First-principles data

Formula; Symmetry; Functional; Cell volume (hexagonal axes, 30 atoms) [Å³]
Mn1 Ni1 O3; R3, No. 146; PET-OMat-S (machine-learned potential); 297.0